Computed values

* NaMgNpCl6 [P-31c]: r2SCAN+U unit-cell volume 483.7 Å³, number of formula units Z 2
* Ti2Mo5 [R-3m]: r²SCAN unit-cell volume (hexagonal axes, 21 atoms) 329.0 Å³, volume per atom 15.67 Å³